r2SCAN+rVV10 predicts that the (11-20) surface plane of Ge3TeSe2 (space group P3m1) (Ge3TeSe2-terminated, with Ge3TeSe2 beneath) has a surface formation energy of 0.46 J/m².
HSEsol+SOC predicts that the (010) surface plane of AgBi2O3F (space group P21/m) (8.9 Å film) (remark: doubtful: it includes the strain energy of another functional's geometry) has a surface formation energy of 0.35 J/m².